r2SCAN+U predicts that Ba2PuO5(OH) in P1 has an average Bader volume of Ba of 24.5 Å³, an average Bader volume of Pu of 12.8 Å³, an average Bader volume of O of 16.0 Å³ and an average Bader volume of H of 2.6 Å³. r2SCAN+U predicts that LiMnF4 in I41md, #109 has an effective valence band density of states (300 K) of 9.6e+19 per cm³, an energy offset ΔE to the next same-spin valence band of 0.73 eV and an energy offset to the valence-band maximum of the other spin channel of 2.20 eV. DFT (PBEsol) predicts that CsRbMg3SiAs4 in P2, #3 (applied [010]–[100] shear of +3%) has an E_strain of 1.931 meV per atom and a tangential stress of 0.763 GPa. DFT (r2SCAN) gives Cr2B in I4/mcm an incompressibility of 314 GPa. r2SCAN+rVV10 gives CsTmCdTe3 in Cmcm, #63 a heat of formation of -1.28 eV atom⁻¹. DFT (r2SCAN) predicts that alpha-NdIr2Si2 has a number of electrons in occupied 5d states per Nd atom of 2.3, a DOS-weighted average of E − EF over occupied Nd 5d states of -3.16 eV, a number of electrons in occupied 5d states per Ir atom of 8.1, a DOS-weighted average of E − EF over occupied Ir 5d states of -3.79 eV, a number of electrons in occupied 3p states per Si atom of 2.8 and a DOS-weighted average of E − EF over occupied Si 3p states of -4.47 eV. DFT (r2SCAN) gives Ga2SiSe in I-42d, #122 a highest linear electro-optical (Pockels) coefficient of 3.79 pm/V, a maximum electro-optic figure of merit n³r of 139 pm/V and a largest electro-optic n³r normalised to the permittivity along the field of 9.70 pm/V. r2SCAN+rVV10 gives C10H10HgI2N4 in P-1, #2 a calculated direct gap Eg,dir with spin-orbit coupling included of 1.50 eV. DFT (LDA) gives a two-dimensional crystal of Hf2SnS6 in P-31m, #162 (2-layer-thick film) a calculated lowest direct bandgap of 1.040 eV. DFT (r2SCAN) predicts that CaScNi2Ga in Imm2 has an ε′(633 nm) of -3.9 and an Im(ε) at 633 nm of 18. r2SCAN+rVV10 predicts that TlIn2PaCl8 in P2/m, #10 has a convex hull distance ΔE_hull of 80 meV per atom, an E_coh per atom of 3.67 eV atom⁻¹, a calculated density of 4.05 g/cm^3 and a formation energy with SOC of -1.579 eV atom⁻¹. r2SCAN with HSE06 band edges predicts that Te vacancy in YAlTeO6 in P-31c has a (5−/6−) level relative to the valence band maximum of 5.10 eV and a (5−/6−) level's depth below the conduction band minimum of 0.54 eV. r2SCAN+rVV10 predicts that BiAsTeSe2 in R3m, #160 has a mass-specific isochoric heat capacity at 298 K of 0.214 J/(g K). DFT (r2SCAN) gives RbHgGaF6 in P312, #149 an unsigned quadrupole coupling constant (QCC) of Ga of 1.81 MHz, a highest Ga NQR frequency of 0.906 MHz, a Vzz(F) of -7.62 ×10²¹ V/m² and a F quadrupolar asymmetry parameter ηQ of 0.95. DFT (r2SCAN) gives Cu as an interstitial at the interface of Si0.75Ge0.25 on Si(001) (0.84×10¹⁴ per cm²) (remark: the alloy is an ordered stand-in) an E_seg (from bulk Si) of -0.02 eV and a segregation energy E_seg from the Si0.75Ge0.25 interior of -0.07 eV. r2SCAN+rVV10 with the gap of HSE06, with independent particles gives La16As2O16Te3Se2 in Immm (gap: HSE06, wavelength: 193, period: 100, width: 27, height: 150) an index of refraction of the film at 193 nm of 2.19 and an extinction coefficient k of the film at 193 nm of 1.17. hybrid DFT (HSE06) predicts that BaPdZnIn in R3m, #160 has a lowest zone-center optical phonon frequency (negative if imaginary) of 56.90 1/cm. DFT (PBEsol) predicts that ordered Sn0.75Si0.25O2 in P3, #143 has a mean atomic volume of 21.4 Å^3/atom. DFT (r2SCAN) predicts that Y2TiNbGe2 in P-4m2 has an elastic tensor component C11 of 150 GPa, an elastic tensor component C12 of 93.5 GPa, an elastic tensor component C13 of 55.8 GPa, an elastic tensor component C33 of 177 GPa, an elastic tensor component C44 of 65.2 GPa and an elastic tensor component C66 of 85.5 GPa. DFT (r2SCAN) predicts that a dilute Ta solute in HfMn6Ge6 in P6/mmm (remark: it replaces Hf; with a chemical potential of -1.59 eV for the replaced atom) has an enthalpy of dissolution of the solute from its elemental form of -0.14 eV. HSE03 predicts that Mg2Pt5AsP in P4mm has a calculated bandgap energy of 0.00 eV. r2SCAN+U predicts that Ni2Mo3O8 in P63mc, #186 has a B/G of 3.09, a longitudinal acoustic velocity of 6.63 km s⁻¹, a transverse sound velocity of 3.15 km s⁻¹, a mean sound velocity vm of 3.55 km s⁻¹, a Debye temperature TD of 476 K and a κ_min of 1.5 W m⁻¹ K⁻¹. DFT (r2SCAN) gives Y3ZrCo8 in R3m, #160 a calculated density of 7.67 g/cm^3. DFT (r2SCAN) gives Ni5SnTe2 in I4/mmm, #139 an energy span of the magnon dispersion of 243 meV. DFT (r2SCAN) predicts that Zr3FeZn in Fmmm, #69 has an average Bader volume of Zr of 17.8 Å³, an average Bader volume of Fe of 20.5 Å³ and an average Bader volume of Zn of 22.2 Å³. rVV10 predicts that S in Cmme, #67 (at 2 GPa) has a lowest zone-center optical phonon frequency (negative if imaginary) of 98.19 1/cm. DFT (r2SCAN) gives Nb6CoRu in Pm-3, #200 a number of electrons in occupied 4d states per Nb atom of 4.2, a DOS-weighted average of E − EF over occupied Nb 4d states of -2.10 eV, a number of electrons in occupied 3d states per Co atom of 7.7, a DOS-weighted average of E − EF over occupied Co 3d states of -2.23 eV, a number of electrons in occupied 4d states per Ru atom of 7.2 and a DOS-weighted average of E − EF over occupied Ru 4d states of -2.64 eV. r2SCAN+rVV10 gives ordered Sn0.5Ge0.5Se in Pmc21, #26 (evaluated at temperature T = 300 K) a median mean free path of heat carriers of 14 nm, a thermal-conductivity-weighted median phonon group velocity of 1.5 km s⁻¹ and a median lifetime of the phonons responsible for heat conduction of 9.1 ps. DFT (r2SCAN) predicts that CaPd2In2 in P4/nmm, #129 has an avg. Bader charge (Ca) of 1.47 e, an avg. Bader charge (Pd) of -0.98 e and an avg. Bader charge (In) of 0.24 e. DFT (r2SCAN) predicts that SrY3HfN5 in R3m, #160 has a magnetic moment of 0.00 Bohr magnetons per atom. DFT (r2SCAN) gives Mg4PdAu3 in R-3m, #166 a product of resistivity and electron mean free path along the least favourable axis of 14.8 ×10⁻¹⁶ Ω m². DFT (r2SCAN) gives the (010) surface of Pd4B in C2/c (ending in 2 Pd over B) an outward displacement of the outermost Pd atoms relative to the slab centre of -0.07 Å.